DFT results

Calculations on Sc4InSbN2 (P-6m2, #187) with r2SCAN meta-GGA yield a partial DOS of Sc 3d states at EF per eV and Sc atom of 0.74, a partial DOS of In 5s states at EF per eV and In atom of 0.034, a partial DOS of In 5p states at EF per eV and In atom of 0.20, a partial DOS of Sb 5s states at EF per eV and Sb atom of 0.016, a partial DOS of Sb 5p states at EF per eV and Sb atom of 0.37 and a partial DOS of N 2p states at EF per eV and N atom of 0.041.
Calculations on CaMg2Al9 (R-3m, #166) with r2SCAN meta-GGA yield a partial DOS of Ca 3d states at EF per eV and Ca atom of 0.43 and a partial DOS of Al 3p states at EF per eV and Al atom of 0.31.